- triclinic UTe4Br5 [P-1, No. 2], (011) surface, top layer Br, then U: r²SCAN+rVV10 site-projected magnetic moment of the outermost U atoms 1.94 Bohr magnetons
- orthorhombic CaSbO2At [Cmcm, No. 63]: r²SCAN + spin-orbit coupling spin splitting of the valence band 0.00 meV, spin-splitting coefficient α_VB 0.00 eV Å, conduction band spin-splitting energy 0.00 meV, spin-splitting coefficient α_CB 0.00 eV Å
- monoclinic Na2Gd2MgSi4O12F2 [P21/c, No. 14]: DFT (r2SCAN) Si–O nearest-neighbor distance 1.60 Å, Mg–F nearest-neighbor distance 1.97 Å, Gd–O nearest-neighbor distance 2.27 Å, Na–F nearest-neighbor distance 2.31 Å
- Mg3TeO6 [R-3], F on O's site, site 18f at 0.03 0.2 0.4: r²SCAN with HSE06 band edges (remark: further charges may be stable) photoluminescence linewidth at 300 K for recombination of a valence-band hole with the defect in charge state -1 0.75 eV
- monoclinic Cs2(O2)Cl [C2/m, No. 12]: r²SCAN+rVV10 ΔE_f -1.53 eV atom⁻¹
- PtScF6 [P-1]: DFT (r2SCAN) Sc–F nearest-neighbor distance 1.96 Å, Pt–F nearest-neighbor distance 1.98 Å
- rhombohedral ordered Mg0.5Hg0.5O [R-3m, No. 166], Mg antisite on the Hg site: r²SCAN with HSE06 band edges number of singly occupied orbitals in the +1 charge state 1, number of singly occupied orbitals in the 0 charge state 0.00
- tetragonal Ti4AuAl3 [P4/mmm, No. 123]: DFT (r2SCAN) ρ 6.024 g cm⁻³, mean distance to the closest neighbouring atom 2.819 Å, cell length a 2.828 Å, cell parameter along the c axis 16.17 Å, avg. NN distance at the Al site (12 neighbors) 2.831 Å